Calculated properties

F-43m AlSb(110) on P-43n Ag3PO4(110) by r2SCAN+rVV10 with HSE06 band edges -> valence offset (film less substrate) 1.50 eV, conduction offset (film less substrate) 1.29 eV
hexagonal CuScO2 (11-22) on a cubic ZnSe (110) substrate, fit 2 by r2SCAN+rVV10 with HSE06 band edges -> valence offset (film less substrate) -0.320 eV, conduction offset (film less substrate) 0.991 eV
tetragonal Ag4SiO4 (111) on a triclinic HfZrO4 (101) [baddeleyite (-101)] substrate by r2SCAN+rVV10 with HSE06 band edges -> valence offset (film less substrate) 0.83 eV, conduction offset (film less substrate) -2.74 eV
kesterite Cu2ZnGeTe4 (001) on a hexagonal InN (11-20) substrate by r2SCAN+rVV10 with HSE06 band edges -> valence offset (film less substrate) 0.72 eV, conduction offset (film less substrate) 0.43 eV
tetragonal KInTe2 (110) on a cubic Si (100) substrate by r2SCAN+rVV10 with HSE06 band edges -> valence offset (film less substrate) -1.04 eV, conduction offset (film less substrate) -0.549 eV
F-43m AlP(110) on R-3m KNdS2(10-14) by r2SCAN+rVV10 with HSE06 band edges (remark: 4f levels left out) -> valence offset (film less substrate) 0.41 eV, conduction offset (film less substrate) -0.40 eV
Fddd RuAl2(101) on Pnma BaBr2(001) by r2SCAN+rVV10 with HSE06 band edges -> valence offset (film less substrate) 3.05 eV, conduction offset (film less substrate) -1.55 eV
F-43m AlSb(110) on I-42m Cu2ZnGeSe4(101) by r2SCAN+rVV10 with HSE06 band edges -> valence offset (film less substrate) 0.44 eV, conduction offset (film less substrate) 1.20 eV
Cmc21 Si2N2O(100) on P42/mnm SnO2(101), fit 2 by r2SCAN+rVV10 with HSE06 band edges -> valence offset (film less substrate) 0.964 eV, conduction offset (film less substrate) 4.76 eV
hexagonal CdS (11-20) on an emplectite BiCuS2 (001) substrate by r2SCAN+rVV10 with HSE06 band edges -> valence offset (film less substrate) -0.72 eV
cubic Ar (100) on an orthorhombic GeAsSe (001) substrate by r2SCAN+rVV10 with HSE06 band edges -> valence offset (film less substrate) -4.95 eV, conduction offset (film less substrate) 3.19 eV
cubic Rb2O (111) on a tetragonal ZnSiAs2 (110) substrate by r2SCAN+rVV10 with HSE06 band edges -> valence offset (film less substrate) 0.31 eV, conduction offset (film less substrate) 1.36 eV
cubic GaSb (110) on a rhombohedral Sr3P2O8 (01-12) substrate by r2SCAN+rVV10 with HSE06 band edges -> valence offset (film less substrate) 3.73 eV, conduction offset (film less substrate) -3.19 eV
chalcopyrite ZnSnSb2 (100) on a tetragonal CdSnAs2 (100) substrate, fit 3 by r2SCAN+rVV10 with dielectric-dependent hybrid r2SCAN band edges (remark: not checked against measurements) -> valence offset (film less substrate) 0.56 eV, conduction offset (film less substrate) 0.69 eV
tetragonal BaTiO3 (100) on a cubic GeTe (110) substrate by r2SCAN+rVV10 with HSE06 band edges -> valence offset (film less substrate) -3.37 eV, conduction offset (film less substrate) -0.37 eV
tetragonal Sr4P2O (101) on a tetragonal Ca4As2O (001) substrate by r2SCAN+rVV10 with HSE06 band edges -> valence offset (film less substrate) -0.04 eV, conduction offset (film less substrate) 0.00 eV
trigonal GeO2 (10-10) on a monoclinic BiO2 (100) substrate by r2SCAN+rVV10 with HSE06 band edges -> valence offset (film less substrate) -1.97 eV, conduction offset (film less substrate) 1.15 eV
tetragonal AgGaS2 (101) on a tetragonal MgSiAs2 (101) substrate, fit 2 by r2SCAN+rVV10 with HSE06 band edges (remark: this method missed its lab check) -> valence offset (film less substrate) -0.35 eV, conduction offset (film less substrate) 0.16 eV
perovskite SrBiO3 (10-1) on a cubic FeSi (110) substrate by r2SCAN+rVV10 with HSE06 band edges -> valence offset (film less substrate) -0.443 eV, conduction offset (film less substrate) -0.809 eV
P-43n Ag3PO4(100) on P4/nmm AgLaOS(001) by r2SCAN+rVV10 with HSE06 band edges -> valence offset (film less substrate) -0.740 eV, conduction offset (film less substrate) -1.36 eV
Ibam Ba2ZnBi2(010) on I-42d CuGaSe2(101) by r2SCAN+rVV10 with HSE06 band edges -> valence offset (film less substrate) 1.19 eV, conduction offset (film less substrate) -0.14 eV
tetragonal AgAlSe2 (101) on a tetragonal AgInS2 (101) substrate by r2SCAN+rVV10 with HSE06 band edges (remark: not checked against measurements) -> valence offset (film less substrate) 0.05 eV, conduction offset (film less substrate) 0.91 eV
Pbcn MgNb2O6(100) on Pnna SnWO4(010) by r2SCAN+rVV10 with HSE06 band edges -> valence offset (film less substrate) -2.25 eV, conduction offset (film less substrate) 1.15 eV
I-42d AgGaSe2(103) on I-42d CuAlTe2(103) by r2SCAN+rVV10 (remark: not checked against measurements) -> valence offset (film less substrate) -0.70 eV, conduction offset (film less substrate) -1.45 eV
hexagonal WSe2 (0001) on a zinc-blende BeTe (110) substrate by r2SCAN+rVV10 with HSE06 band edges -> valence offset (film less substrate) 0.39 eV, conduction offset (film less substrate) -0.58 eV
orthorhombic Bi2TeO6 (010) on a monoclinic ZrS3 (001) substrate by r2SCAN+rVV10 with HSE06 band edges -> valence offset (film less substrate) -0.81 eV, conduction offset (film less substrate) 0.19 eV
α-AlAsO4 (0001) on a palmierite-type Sr3V2O8 (0001) substrate by r2SCAN+rVV10 with HSE06 band edges -> valence offset (film less substrate) -0.90 eV, conduction offset (film less substrate) 0.10 eV
tetragonal AgTaF6 (001) on a cubic Sc2O3 (100) substrate by r2SCAN+rVV10 with HSE06 band edges -> valence offset (film less substrate) -0.72 eV, conduction offset (film less substrate) -1.21 eV
tetragonal AlInAs2 (001) [zincblende (100)] on a cubic CuI (100) substrate, fit 2 by r2SCAN+rVV10 with HSE06 band edges (remark: not checked against measurements) -> valence offset (film less substrate) 0.51 eV, conduction offset (film less substrate) -0.64 eV
tetragonal AgInS2 (110) on a tetragonal ZnSnAs2 (110) substrate by r2SCAN+rVV10 (remark: not checked against measurements) -> valence offset (film less substrate) -0.70 eV, conduction offset (film less substrate) -0.18 eV
cubic Lu2Ti2O7 (110) on a cubic AgCl (110) substrate by r2SCAN+rVV10 with HSE06 band edges -> valence offset (film less substrate) -1.60 eV, conduction offset (film less substrate) 0.31 eV
tetragonal Ba2HfS4 (110) on a tetragonal CuGaSe2 (101) substrate by r2SCAN+rVV10 with HSE06 band edges -> valence offset (film less substrate) -0.930 eV, conduction offset (film less substrate) -0.671 eV